[r2SCAN] rhombohedral Zr3Al4C6 [R-3m, No. 166]: root-mean-square displacement of Zr along one axis at 0 K = 0.031 Å, root-mean-square displacement of Al along one axis at 0 K = 0.045 Å, root-mean-square displacement of C along one axis at 0 K = 0.052 Å
[r2SCAN] rhombohedral GaAlO2 [R-3m, No. 166]: root-mean-square displacement of Ga along one axis at 0 K = 0.043 Å, root-mean-square displacement of Al along one axis at 0 K = 0.041 Å, root-mean-square displacement of O along one axis at 0 K = 0.048 Å
[r2SCAN] hexagonal YCo(CN)6 [P63/mmc, No. 194]: root-mean-square displacement of Y along one axis at 0 K = 0.037 Å, root-mean-square displacement of Co along one axis at 0 K = 0.039 Å, root-mean-square displacement of C along one axis at 0 K = 0.066 Å, root-mean-square displacement of N along one axis at 0 K = 0.081 Å
[r2SCAN+U] Rb2Co(H2P2O7)2·2H2O [P-1]: root-mean-square displacement of Rb along one axis at 0 K = 0.057 Å, root-mean-square displacement of Co along one axis at 0 K = 0.046 Å, root-mean-square displacement of H along one axis at 0 K = 0.131 Å, root-mean-square displacement of P along one axis at 0 K = 0.047 Å, root-mean-square displacement of O along one axis at 0 K = 0.068 Å
[r2SCAN+U] rhombohedral BaNiCr2O8 [R-3, No. 148]: root-mean-square displacement of Ba along one axis at 0 K = 0.041 Å, root-mean-square displacement of Ni along one axis at 0 K = 0.042 Å, root-mean-square displacement of Cr along one axis at 0 K = 0.039 Å, root-mean-square displacement of O along one axis at 0 K = 0.062 Å
[r2SCAN+rVV10] ErCl3 [C2/m]: root-mean-square displacement of Er along one axis at 0 K = 0.042 Å, root-mean-square displacement of Cl along one axis at 0 K = 0.065 Å
[r2SCAN] D03 Fe3Co [Fm-3m]: root-mean-square displacement of Fe along one axis at 0 K = 0.038 Å, root-mean-square displacement of Co along one axis at 0 K = 0.037 Å
[r2SCAN+rVV10] monoclinic AuF [P21/m, No. 11]: root-mean-square displacement of Au along one axis at 0 K = 0.033 Å, root-mean-square displacement of F along one axis at 0 K = 0.063 Å
[r2SCAN] CaNi2Si [P63/mmc]: root-mean-square displacement of Ca along one axis at 0 K = 0.055 Å, root-mean-square displacement of Ni along one axis at 0 K = 0.043 Å, root-mean-square displacement of Si along one axis at 0 K = 0.051 Å
[r2SCAN] orthorhombic Er3CrS6 [Pnnm, No. 58]: root-mean-square displacement of Er along one axis at 0 K = 0.033 Å, root-mean-square displacement of Cr along one axis at 0 K = 0.041 Å, root-mean-square displacement of S along one axis at 0 K = 0.048 Å
[r2SCAN] monoclinic CuNbO3 [P21/c, No. 14]: root-mean-square displacement of Cu along one axis at 0 K = 0.052 Å, root-mean-square displacement of Nb along one axis at 0 K = 0.034 Å, root-mean-square displacement of O along one axis at 0 K = 0.058 Å
[r2SCAN] YbPdH3 [Pm-3m]: root-mean-square displacement of Yb along one axis at 0 K = 0.036 Å, root-mean-square displacement of Pd along one axis at 0 K = 0.039 Å, root-mean-square displacement of H along one axis at 0 K = 0.154 Å
[r2SCAN+U] U3O8 [Cmcm]: root-mean-square displacement of U along one axis at 0 K = 0.025 Å, root-mean-square displacement of O along one axis at 0 K = 0.065 Å
[r2SCAN] Heusler Co2VGa: root-mean-square displacement of Co along one axis at 0 K = 0.039 Å, root-mean-square displacement of V along one axis at 0 K = 0.038 Å, root-mean-square displacement of Ga along one axis at 0 K = 0.037 Å
[r2SCAN] olivine-type NaGdGeO4: root-mean-square displacement of Na along one axis at 0 K = 0.064 Å, root-mean-square displacement of Gd along one axis at 0 K = 0.032 Å, root-mean-square displacement of Ge along one axis at 0 K = 0.036 Å, root-mean-square displacement of O along one axis at 0 K = 0.059 Å
[r2SCAN] trigonal SrAl2Si2 [P-3m1, No. 164]: root-mean-square displacement of Sr along one axis at 0 K = 0.043 Å, root-mean-square displacement of Al along one axis at 0 K = 0.054 Å, root-mean-square displacement of Si along one axis at 0 K = 0.051 Å
[r2SCAN] Nd(OH)3 [P63/m]: root-mean-square displacement of Nd along one axis at 0 K = 0.033 Å, root-mean-square displacement of O along one axis at 0 K = 0.063 Å, root-mean-square displacement of H along one axis at 0 K = 0.158 Å
[r2SCAN+U] monoclinic Li2Fe(SO4)2: root-mean-square displacement of Li along one axis at 0 K = 0.086 Å, root-mean-square displacement of Fe along one axis at 0 K = 0.045 Å, root-mean-square displacement of S along one axis at 0 K = 0.042 Å, root-mean-square displacement of O along one axis at 0 K = 0.062 Å
[r2SCAN+U] CuNi3O4 [Cmmm]: root-mean-square displacement of Cu along one axis at 0 K = 0.039 Å, root-mean-square displacement of Ni along one axis at 0 K = 0.038 Å, root-mean-square displacement of O along one axis at 0 K = 0.054 Å
[r2SCAN] orthorhombic Sr2ZrO4 [Pbam, No. 55]: root-mean-square displacement of Sr along one axis at 0 K = 0.038 Å, root-mean-square displacement of Zr along one axis at 0 K = 0.034 Å, root-mean-square displacement of O along one axis at 0 K = 0.056 Å
[r2SCAN] orthorhombic CsLi2BS3 [Pnma, No. 62]: root-mean-square displacement of Cs along one axis at 0 K = 0.054 Å, root-mean-square displacement of Li along one axis at 0 K = 0.092 Å, root-mean-square displacement of B along one axis at 0 K = 0.064 Å, root-mean-square displacement of S along one axis at 0 K = 0.064 Å
[r2SCAN+rVV10] La4N2Te2S [C2/m]: root-mean-square displacement of La along one axis at 0 K = 0.035 Å, root-mean-square displacement of N along one axis at 0 K = 0.059 Å, root-mean-square displacement of Te along one axis at 0 K = 0.040 Å, root-mean-square displacement of S along one axis at 0 K = 0.052 Å
[r2SCAN] low quartz (SiO2): root-mean-square displacement of Si along one axis at 0 K = 0.042 Å, root-mean-square displacement of O along one axis at 0 K = 0.060 Å
[r2SCAN+U] α-CoV2O6 [C2/m]: root-mean-square displacement of Co along one axis at 0 K = 0.045 Å, root-mean-square displacement of V along one axis at 0 K = 0.038 Å, root-mean-square displacement of O along one axis at 0 K = 0.059 Å